First-principles data

Within PET-OMAD-S (machine-learned potential), ZnIn<sub>2</sub>S<sub>4</sub> (Fd-3m, No. 227) is found to have a unit cell volume (56 atoms) of 1185 Å³. Within GGA-PBE, Nb<sub>3</sub>Mo (Fm-3m, No. 225) is found to have a unit cell volume (16 atoms) of 277.9 Å³. Within r²SCAN, TaNbMn (Imma, No. 74) (remark: doubtful) is found to have a unit cell volume (12 atoms) of 194.3 Å³ and a volume per atom of 16.19 Å³. Cs<sub>3</sub>CuSiTe<sub>4</sub> (P2<sub>1</sub>/c, No. 14) was studied in r²SCAN, where its unit cell volume equals 1541 Å³ and its number of atoms in the cell equals 36. Within DFT-LDA, rock-salt BaTe (Fm-3m) is found to have a unit cell volume of 328.6 Å³ and a number of formula units Z of 4. HfZr<sub>2</sub>TaSi<sub>4</sub> (Pmmm, No. 47) was studied in GGA-PBE, where its unit cell volume equals 139.6 Å³ and its number of atoms in the cell equals 8. Within r²SCAN+rVV10, CuCdAlS<sub>3</sub> (Cm, No. 8) is found to have a unit cell volume (12 atoms) of 242.8 Å³ and a volume per atom of 20.23 Å³. Within r²SCAN, Zr<sub>6</sub>CN<sub>5</sub> (C2/m, No. 12) is found to have a unit cell volume of 293.8 Å³ and a number of atoms in the cell of 24. Within GGA-PBEsol, rock-salt HfC (Fm-3m) is found to have a unit cell volume (8 atoms) of 97.78 Å³ and a volume per atom of 12.22 Å³. L12 LaPd<sub>3</sub> (Pm-3m, No. 221) was studied in DFT-LDA, where its unit cell volume (Z = 1) equals 69.72 Å³. Within r²SCAN, Nb6TaAl (Cmmm) is found to have a unit cell volume of 283.6 Å³, a number of formula units Z of 2 and a volume per atom of 17.72 Å³. Within r²SCAN, NbAlB (Cmcm, No. 63) is found to have a unit cell volume (12 atoms) of 151.6 Å³. LaYCu<sub>2</sub>Si<sub>2</sub> (P-3m1, No. 164) was studied in HSE, where its unit cell volume (Z = 1) equals 120.3 Å³. Within MACE-MPA-0 (machine-learned potential), PtAu5 (P-62m) is found to have a unit cell volume of 105.8 Å³ and a number of formula units Z of 1. Within GGA-PBEsol, Mg<sub>2</sub>GeSn (I4/mmm, No. 139) is found to have a unit cell volume (8 atoms) of 167.6 Å³. CSi<sub>3</sub> (R3m, No. 160) was studied in MEAM (force field), where its unit cell volume (hexagonal axes, 12 atoms) equals 183.4 Å³.